Computed values

Calculations on Li3FeN2 (Ibam) with HSE06 yield a V/N of 9.3 Å3/atom.